DFT results

r2SCAN predicts that monoclinic HfSc3Ag3S8 in C2/m, monoclinic (remark: has imaginary modes) has a frequency of the most unstable phonon mode of -42 1/cm, a maximum phonon frequency of 370 1/cm and a maximum ω_LO(Γ) of 370 1/cm.
r2SCAN gives rhombohedral ScLaO3 in R-3c, rhombohedral (remark: has imaginary modes) a frequency of the most unstable phonon mode of -42 1/cm and a maximum phonon frequency of 697 1/cm.
r2SCAN gives monoclinic SnTi3O7 in P2_1/m, monoclinic (remark: has imaginary modes) a frequency of the most unstable phonon mode of -79 1/cm, a maximum phonon frequency of 952 1/cm and a maximum ω_LO(Γ) of 926 1/cm.
r2SCAN+rVV10 gives tetragonal BiBaS2F in P4/nmm, tetragonal (remark: has imaginary modes) a frequency of the most unstable phonon mode of -119 1/cm, a maximum phonon frequency of 374 1/cm and a maximum ω_LO(Γ) of 374 1/cm.
r2SCAN predicts that cubic Bi12YO20 in I23, cubic (remark: has imaginary modes) has a frequency of the most unstable phonon mode of -33 1/cm.
r2SCAN+rVV10 gives orthorhombic GaMnBa2Se5 in Cmc2_1, orthorhombic (remark: has imaginary modes) a frequency of the most unstable phonon mode of -72 1/cm.
r2SCAN+rVV10 gives orthorhombic InMgYSe3 in Cmcm, orthorhombic (remark: has imaginary modes) a frequency of the most unstable phonon mode of -31 1/cm, a maximum phonon frequency of 358 1/cm and a maximum ω_LO(Γ) of 358 1/cm.
r2SCAN+rVV10 gives tetragonal Al2YbCl8 in I4_1/acd, tetragonal (remark: has imaginary modes) a frequency of the most unstable phonon mode of -13 1/cm and a maximum phonon frequency of 555 1/cm.
r2SCAN gives cubic ScBiSr2O6 in Fm-3m, cubic (remark: has imaginary modes) a frequency of the most unstable phonon mode of -173 1/cm and a maximum phonon frequency of 781 1/cm.
r2SCAN gives trigonal V2PdSrO8 in P-3m1, trigonal (remark: has imaginary modes) a frequency of the most unstable phonon mode of -90 1/cm, a maximum phonon frequency of 991 1/cm and a maximum ω_LO(Γ) of 991 1/cm.